Simulation summary

compound & symmetry & system & theory & remark & result \\
\hline
Ba3ZrSn2O9 & P-3m1 & - & DFT-r2SCAN & - & CBM effective mass 0.36 mₑ \\
ordered PbZr0.5Ti0.5O3 & P4mm & neutral interstitial lithium atom, cell size N_atoms = 30 & DFT-r2SCAN & - & calculated largest eigenvalue gap in the neighborhood of the Fermi level 2.497 eV; calculated gap between the highest occupied and lowest unoccupied levels 0.000 eV \\
tetragonal MgH2 (101) covered by tetragonal Si3Ge (210) [diamond structure (310)] & - & - & r2SCAN+rVV10 with HSE06 band edges & - & valence band step from the substrate to the film 2.73 eV; conduction band step from the substrate to the film -1.33 eV \\
Li4SO3H4 & Pm & - & MACE-MPA-0 (machine-learned potential) & - & elastic-constant Debye temperature TD 543.5 K \\
Fe2O4B & Pmc21 & - & r2SCAN+U & - & magnetization M 0.0 μB per atom \\
Pt3SnS3Se5 & Pm & (001) in-plane biaxial strain of +2%, no out-of-plane cell relaxation & HSE06+D3(BJ) & - & calculated minimum direct energy gap 1.231 eV \\
LaNiSn2 & Cmcm & - & DFT-r2SCAN & - & modulus of rigidity (G) 39.0 GPa; elastic modulus (E) 101 GPa; Poisson ratio 0.30; D_calc 7.67 g cm⁻³; bulk modulus B 82.0 GPa; universal anisotropy index A^U 0.24 \\
C11H23FeN2SSi2 & P-1 & - & r2SCAN+rVV10 & - & ΔE to next VB (same spin) 0.03 eV \\
SrMnIrO6 & P312 & - & r2SCAN+SOC & - & Mn orbital moment for magnetization along [1 −1 0] -0.018 Bohr magnetons \\
barium bismuth oxide Ba5Bi6O18 & P321 & - & DFT-r2SCAN & - & width of the transparency window above the lowest plasmon 0.50 eV; spectral bandwidth of optical hyperbolicity 0.00 eV; chroma √(a*² + b*²) 15; L* 35; redness (a*) -9; b* component in CIE L*a*b* color space -12 \\
tetragonal LaOF (101) covered by bcc Nb (111) & - & - & r2SCAN+rVV10 & this method failed a lab check: work of separation & ideal work of separation (W_sep) 1.25 J/m2 \\
Pd5Au6Zn intermetallic & Cmmm & - & DFT-r2SCAN & - & stiffness matrix element C11 195 GPa; stiffness matrix element C12 143 GPa; stiffness matrix element C13 153 GPa; stiffness matrix element C22 193 GPa; stiffness matrix element C23 155 GPa; stiffness matrix element C33 186 GPa \\
orthorhombic LaGaO3 (110) covered by hcp Tl (0001) & - & - & r2SCAN+rVV10 & - & minimum atom–atom distance between film and substrate 2.65 Å; interface dipole (ID) 0.49 eV \\
B14As3P11 & P-4m2 & - & HSE06 with spin-orbit coupling & - & calculated energy band gap 1.5 eV \\
ScPd2AgAl2 & P-3m1 & - & DFT-r2SCAN & - & abs. cross section per particle volume (small sphere in water, 400–700 nm) 25 μm²/μm³; abs. cross section per particle volume (small sphere in water, 700–1350 nm) 4.9 μm²/μm³ \\
amorphous Ge37Ti32Nb31 oxide & - & - & DFT-r2SCAN & a learned potential made the glass & εs 14.103 \\
nickel vanadium sulfide Ni2VS3 & P21/m & - & r2SCAN+SOC & - & V orbital magnetic moment (spin quantization axis along b) -0.006 Bohr magnetons \\
C14H4S12 & P-1 & +3% uniaxial strain parallel to [010] & HSE06+D3 & - & b-axis lattice constant 6.726 Å; mean nearest-neighbour distance 1.432 Å; minimum first-shell distance around C 1.085 Å; distance from C to its farthest first-shell neighbor 1.349 Å \\
BaPt2Zn3 intermetallic & P6/mmm & - & DFT-r2SCAN & - & volume 20 Å3/atom \\
V15Mn intermetallic & Cmmm & - & DFT-r2SCAN & - & Js 0.074 T; spin polarization P at the Fermi energy -3 % \\
scandium zirconium tin nitride Sc4Zr2Sn3N3 & C2/c & - & DFT-r2SCAN & - & DOS at EF with SOC 0.33 per eV per atom \\
cesium gallium bromide Cs2GaBr5 & I4mm & - & r2SCAN+rVV10 & - & energy separation between the two highest valence bands 0.22 eV \\
lanthanum scandium oxide La3ScO6 & P21/c & - & DFT-HSE06 & - & magnetization M 0.0 μB per atom \\
Y7Pd3 intermetallic & P63mc & - & DFT-r2SCAN & - & Y–Pd nearest-neighbor distance 2.85 Å \\